## CdSiN2 in R3m
GGA-PBEsol results
unit cell volume (hexagonal axes, 12 atoms): 145.6 Å³

## Sc2O in P-3m1
r²SCAN+rVV10 results
unit cell volume (Z = 1): 45.81 Å³
volume per atom: 15.27 Å³

## BiNbLi2O6 in #148
AM05 results
unit cell volume (hexagonal axes): 348.6 Å³
number of formula units Z: 3
volume per atom: 11.62 Å³

## Ga4In3Sr11 in #225
GGA-PBEsol results
unit cell volume (Z = 8): 5024 Å³

## BaMn2P2 in I4/mmm
vdW-DF-cx results
unit cell volume (Z = 2): 178.5 Å³

## AlGaK2Te4 in #82
r²SCAN results
unit cell volume (16 atoms): 581.4 Å³

## NiZr6P2 in #189
r²SCAN results
unit cell volume (Z = 1): 168.1 Å³

## Ga2MgS4 in #15
PBE+D3 results
unit cell volume: 1729 Å³
number of formula units Z: 12

## AlLa in #63
vdW-DF-cx results
unit cell volume (Z = 8): 410.6 Å³
volume per atom: 25.66 Å³

## AlIn2N3 in #156
GGA-PBEsol results
unit cell volume: 165.4 Å³
number of formula units Z: 2

## Au3Mn in #221
r²SCAN results
remark: not the ground state
unit cell volume (4 atoms): 68.73 Å³

## Mg2PCl in #187
r²SCAN results
unit cell volume (4 atoms): 89.93 Å³